DFT results

Calculations on antiperovskite La<sub>3</sub>InO with r2SCAN+D4 yield a unit cell volume of 130.4 Å³, a number of formula units Z of 1 and a volume per atom of 26.09 Å³.

Calculations on KLiZnP<sub>2</sub>O<sub>7</sub> (Pmc2<sub>1</sub>, no. 26) with r2SCAN yield a unit cell volume of 643.2 Å³ and a number of atoms in the cell of 48.

With r2SCAN, we obtain for K<sub>2</sub>BaGe<sub>4</sub>B<sub>14</sub>N<sub>14</sub> (P1, no. 1) a unit-cell volume of 1059 Å³, a number of atoms in the cell of 70 and a volume per atom of 15.13 Å³.

Calculations on Ni<sub>3</sub>In<sub>2</sub>Sb<sub>2</sub> (C2/m, no. 12) with PET-OMat-S (machine-learned potential) yield a volume of the unit cell of 257.7 Å³ and a number of formula units Z of 2.